Calculated properties

compound  symmetry  theory  result
TiCrSi  P-62m  r²SCAN  cell volume 124.6 Å³; number of atoms in the cell 9
Ta2VS6  Cm  r²SCAN+rVV10  unit cell volume 345.6 Å³; number of atoms in the cell 18; volume per atom 19.20 Å³
Y6CoBr10  P-1  PET-OMat-S (machine-learned potential)  unit cell volume (17 atoms) 559.0 Å³
Ag2CO3  P21/m  r²SCAN  conventional cell volume (Z = 2) 150.1 Å³
SrCaFe(PO4)2  P-1  r²SCAN+U  unit-cell volume (Z = 2) 330.2 Å³
Tm6IO12  R-3  r²SCAN  volume of the conventional unit cell (hexagonal axes) 745.6 Å³; number of atoms in the cell 57
ZrNi4Sn  F-43m  r²SCAN  unit cell volume 323.7 Å³; number of formula units Z 4
zirconium orthosilicate (ZrSiO4)  P-4m2  GGA-PBE  cell volume (Z = 1) 63.41 Å³
Fe6IrSn  C2/m  GGA-PBEsol  unit cell volume 201.0 Å³; number of formula units Z 2
BaPdO2  P4/mmm  r²SCAN  volume of the unit cell 63.56 Å³; number of atoms in the cell 4
lutetium orthotantalate (LuTaO4)  Pc  PET-MAD-S 1.6 (machine-learned potential)  unit-cell volume (12 atoms) 144.8 Å³
Hf3MoN4  P-6m2  GGA-PBEsol  cell volume V (Z = 1) 87.91 Å³
magnesium iron hexahydride (Mg2FeH6)  Fm-3m  r²SCAN  unit cell volume 257.0 Å³; number of formula units Z 4
HfTa5C6  P-3m1  GGA-PBEsol  conventional cell volume (12 atoms) 133.5 Å³; volume per atom 11.13 Å³
Li5AgCl6  C2/m  r²SCAN  cell volume V (Z = 2) 425.8 Å³; volume per atom 17.74 Å³
HfZr4C4N  I4/mmm  GGA-PBEsol  unit cell volume (20 atoms) 249.4 Å³; volume per atom 12.47 Å³
CdCl2-type nickel diiodide  -  r²SCAN+D4  conventional cell volume (hexagonal axes, Z = 3) 267.8 Å³
Si5C4Ge  Cm  GFN1-xTB (tight binding)  conventional cell volume (20 atoms) 266.7 Å³
CsTaCl6  R-3  rev-vdW-DF2  unit cell volume (hexagonal axes, 24 atoms) 686.6 Å³
InMo3Se3  P63/m  r²SCAN  unit cell volume (Z = 2) 318.6 Å³; volume per atom 22.76 Å³
FeV3O9  C2/c  r²SCAN+U  cell volume V 797.7 Å³; number of atoms in the cell 52
AlTiTaO6  P42nm  MACE-MPA-0 (machine-learned potential)  cell volume (18 atoms) 190.8 Å³
Cs2LiAlAs2  Ibam  r²SCAN+rVV10  cell volume V 682.8 Å³; number of formula units Z 4
HgSnSeTe  P3m1  LDA  unit cell volume 246.3 Å³; number of atoms in the cell 8
Li2CaHfF8  I-4  r²SCAN+rVV10  volume of the conventional unit cell 268.3 Å³; number of formula units Z 2
Sc4In3YN8  Pm  GGA-PBEsol  unit-cell volume 193.8 Å³; number of atoms in the cell 16
WSi3C4  P3m1  LDA  unit-cell volume 85.82 Å³; number of atoms in the cell 8
Mn2(SO4)(OH)2  C2/c  r²SCAN+U  cell volume V (Z = 4) 468.6 Å³
SrCuBi  P4/nmm  LDA  unit cell volume 152.2 Å³; number of atoms in the cell 6
RbInSnAs2  C2/m  r²SCAN+rVV10  volume of the conventional unit cell (20 atoms) 596.0 Å³
TbNi2Sn2  P4/nmm  r²SCAN  conventional cell volume (10 atoms) 190.9 Å³
K3La3S3Te2Se  Cm  r²SCAN+SOC  volume of the conventional unit cell (Z = 2) 789.2 Å³